Ca1 O2 S2 Sr3 (space group Cmmm)
functional: r2SCAN+D3(BJ)-ATM
remark: doubtful: the cell and its end members may not have kept one structure
ΔE_mix vs. Cmmm Sr3CaO4 and Cmmm Sr3CaS4: 288.9 meV atom⁻¹